DFT results

We ran DFT-PBEsol on TiAlGaBeO6 (Cm) and found that its total magnetic moment per atom is 0.0 μ_B/atom.